With PET-OMat-S (machine-learned potential), we obtain for Hf2VC3 (space group Immm) a cell volume (Z = 2) of 136.9 Å³.
With r2SCAN meta-GGA, we obtain for Hf4PSe5 (space group C2/m) a cell volume of 449.4 Å³, a number of atoms in the cell of 20 and a volume per atom of 22.47 Å³.
Calculations on Sc4AlC2Sb (space group P-6m2) with r2SCAN meta-GGA yield a cell volume of 142.6 Å³, a number of formula units Z of 1 and a volume per atom of 17.83 Å³.
With r2SCAN meta-GGA, we obtain for Sr5VSb4 (space group P1) a cell volume (60 atoms) of 2043 Å³.
With DFT-LDA, we obtain for Co2GeSi (space group Pmn2_1) (remark: doubtful) a cell volume of 94.10 Å³, a number of formula units Z of 2 and a volume per atom of 11.76 Å³.
Calculations on InGa2AsSb2 (space group I-4m2) with PET-MAD-S 1.6 (machine-learned potential) yield a cell volume of 344.4 Å³ and a number of atoms in the cell of 12.
With SevenNet-0 (machine-learned potential), we obtain for CdZnSe2 (space group Cm) a cell volume of 427.1 Å³ and a number of formula units Z of 4.
With GGA-PBE, we obtain for LiTaO3 (space group Pnma) a cell volume of 214.7 Å³, a number of formula units Z of 4 and a volume per atom of 10.74 Å³.